Calculated properties

## KNaSmTaO5 (P4/nmm, no. 129)
DFT (r2SCAN) results
unit cell volume (Z = 2): 266.0 Å³
volume per atom: 14.78 Å³

## Nb2CN (Imma, no. 74)
SevenNet-0 (machine-learned potential) results
unit cell volume: 360.4 Å³
number of atoms in the cell: 32
volume per atom: 11.26 Å³

## Nb6AuIn (P4/mmm, no. 123)
DFT (r2SCAN) results
unit cell volume: 146.5 Å³
number of formula units Z: 1

## SrCa4CdSe6 (C2/m)
DFT (r2SCAN) results
unit cell volume: 634.2 Å³
number of atoms in the cell: 24